Simulation summary

rock salt NaF (Fm-3m) was studied in PET-OMat-S+D3(BJ) (machine-learned potential), where its volume of the conventional unit cell (Z = 4) equals 98.76 Å³. Ag1 Au1 Ga1 Y1 (Imm2) was studied in r2SCAN meta-GGA, where its volume of the conventional unit cell (8 atoms) equals 156.4 Å³. Within PET-MAD-S 1.6 (machine-learned potential), Mg6S2Te3Se (Cm) is found to have a volume of the conventional unit cell (24 atoms) of 683.4 Å³. Within r2SCAN meta-GGA, VWRu (P4/nmm) is found to have a volume of the conventional unit cell of 86.19 Å³, a number of formula units Z of 2 and a volume per atom of 14.37 Å³. Within DFT (PBE), C1 N7 Nb8 (P-3m1) is found to have a volume of the conventional unit cell of 172.2 Å³ and a number of formula units Z of 1. Al1 F5 Sn1 (Immm) was studied in r2SCAN meta-GGA, where its volume of the conventional unit cell (14 atoms) equals 207.6 Å³. Ba8 Cu1 Mo3 O24 Y4 (I4/mmm) was studied in r²SCAN+U+rVV10, where its volume of the conventional unit cell equals 1182 Å³ and its number of atoms in the cell equals 80. Within r2SCAN meta-GGA, NaCrVO6 (P3) is found to have a volume of the conventional unit cell (9 atoms) of 105.7 Å³. Within PET-OMAD-S (machine-learned potential), Br1 Cl3 Cs1 Nb1 O1 (P1) is found to have a volume of the conventional unit cell of 199.4 Å³ and a number of formula units Z of 1. Mg1 Ni7 (Fm-3m) was studied in r2SCAN meta-GGA (remark: doubtful), where its volume of the conventional unit cell (32 atoms) equals 353.2 Å³. Cd2 S1 Te1 (Pmn21) was studied in PET-OMAD-S (machine-learned potential), where its volume of the conventional unit cell equals 232.4 Å³ and its number of atoms in the cell equals 8. CuHfF6 (C2/m) was studied in r²SCAN+U, where its volume of the conventional unit cell (Z = 2) equals 249.1 Å³. Within B3LYP, rock salt EuTe is found to have a volume of the conventional unit cell of 305.8 Å³ and a number of formula units Z of 4. C3 Ge2 Si4 Sn1 (R3m) was studied in DFT (PBE), where its volume of the conventional unit cell (hexagonal axes, 30 atoms) equals 471.8 Å³ and its volume per atom equals 15.73 Å³. Within PBEsol+D3(BJ), Ag1 As1 Li1 Na1 (F-43m) is found to have a volume of the conventional unit cell of 258.5 Å³ and a number of atoms in the cell of 16. Within r2SCAN meta-GGA, Y2O2S (Immm) is found to have a volume of the conventional unit cell of 193.5 Å³, a number of atoms in the cell of 10 and a volume per atom of 19.35 Å³. Within vdW-DF3-opt2, GeTeSe (P3m1) is found to have a volume of the conventional unit cell of 72.79 Å³ and a number of formula units Z of 1. Within revPBE, C2 Cr1 Ta1 (P4/mmm) is found to have a volume of the conventional unit cell of 41.85 Å³ and a number of formula units Z of 1. Within SevenNet-l3i5 (machine-learned potential), Al6 Au3 Hf2 Ni2 Pt1 Zr4 (Cm) is found to have a volume of the conventional unit cell (Z = 2) of 641.4 Å³. Al2 In1 N4 Sc1 (P3m1) was studied in CHGNet 0.3.0 (machine-learned potential), where its volume of the conventional unit cell equals 103.2 Å³, its number of formula units Z equals 1 and its volume per atom equals 12.90 Å³. Al1 Bi3 O1 (Pm-3m) was studied in DFT-LDA, where its volume of the conventional unit cell equals 115.2 Å³ and its number of atoms in the cell equals 5. Within DFT (PBEsol), CoNi4Al5 (P4/mmm) is found to have a volume of the conventional unit cell of 116.3 Å³, a number of formula units Z of 1 and a volume per atom of 11.63 Å³. Within r2SCAN meta-GGA, Al3 Ni1 Pt1 (P3m1) is found to have a volume of the conventional unit cell of 73.95 Å³ and a number of atoms in the cell of 5. Al1 Ga1 O8 P2 (C2) was studied in MACE-MPA-0 (machine-learned potential), where its volume of the conventional unit cell equals 380.9 Å³ and its number of atoms in the cell equals 24.